According to DFT (r2SCAN), TaNiAu (C2/m, no. 12) has an energy above hull of 34 meV/atom, a cohesive energy of 5.53 eV/atom, a states at Fermi level of 0.57 per eV per atom, an unenhanced Sommerfeld coefficient of 4.02 mJ/(mol K²), a density of 16.07 g/cm³ and a formation energy with spin-orbit coupling of -0.206 eV/atom.
At the r²SCAN+rVV10 level, C14H14Cu2I2N4 (P-1, no. 2) shows an isochoric heat capacity (50 K) of 97 J/(mol K), an isochoric heat capacity (100 K) of 173 J/(mol K), an isochoric heat capacity (200 K) of 270 J/(mol K), an isochoric heat capacity (298 K) of 356 J/(mol K), an isochoric heat capacity (600 K) of 569 J/(mol K) and an isochoric heat capacity (1000 K) of 709 J/(mol K).
At the r²SCAN+U level, FeTi2O2(PO4)2 (P21/c, no. 14) shows an isochoric heat capacity (50 K) of 28 J/(mol K), an isochoric heat capacity (100 K) of 94 J/(mol K), an isochoric heat capacity (200 K) of 192 J/(mol K), an isochoric heat capacity (298 K) of 249 J/(mol K), an isochoric heat capacity (600 K) of 327 J/(mol K) and an isochoric heat capacity (1000 K) of 356 J/(mol K).
According to DFT (r2SCAN), Y3Ag (Immm, no. 71) has an energy above hull of 61 meV/atom, a cohesive energy of 3.91 eV/atom, a states at Fermi level of 1.19 per eV per atom, an unenhanced Sommerfeld coefficient of 11.24 mJ/(mol K²) and a density of 5.44 g/cm³.
At the DFT (r2SCAN) level, ScRhAl2 (Cmcm, no. 63) shows an energy above hull of 52 meV/atom, a cohesive energy of 5.03 eV/atom, a states at Fermi level of 0.58 per eV per atom, an unenhanced Sommerfeld coefficient of 5.48 mJ/(mol K²) and a density of 4.93 g/cm³.
According to DFT (r2SCAN), Sr2Y2Sn2S (I4/mmm, no. 139) has an energy above hull of 87 meV/atom, a cohesive energy of 4.28 eV/atom, a states at Fermi level of 0.18 per eV per atom, an unenhanced Sommerfeld coefficient of 2.94 mJ/(mol K²), a density of 4.51 g/cm³ and a formation energy with spin-orbit coupling of -1.235 eV/atom.
At the PBEsol+DMFT level, VCo2 (Immm, no. 71) shows an electronic heat capacity coefficient γ of 17.097 mJ/(mol K²).
At the PBEsol+DMFT level, VMoNi4 (Pmmn) shows an electronic heat capacity coefficient γ of 15.222 mJ/(mol K²).